{"formula": "Cr₂Ti₂C₃", "sg": "No. 12", "xc": "r2SCAN", "magnitude of C_Q(Cr) [MHz]": 17.6, "highest-frequency Cr NQR line [MHz]": 8.89}
{"formula": "BaIn", "sg": "Cmmm", "xc": "r2SCAN", "magnitude of C_Q(In) [MHz]": 187, "highest-frequency In NQR line [MHz]": 29.9}
{"formula": "NpO2Br2", "sg": "I4/mmm", "xc": "r2SCAN+rVV10", "magnitude of C_Q(Br) [MHz]": 143, "highest-frequency Br NQR line [MHz]": 71.5}
{"formula": "CuNa₂KF₈", "sg": "No. 2", "xc": "r2SCAN", "magnitude of C_Q(Na) [MHz]": 2.44, "highest-frequency Na NQR line [MHz]": 1.36, "EFG tensor eigenvalue V_zz for Cu [×10²¹ V/m²]": -11.3, "η_Q(Cu)": 0.78, "magnitude of C_Q(Cu) [MHz]": 59.9, "highest-frequency Cu NQR line [MHz]": 32.9}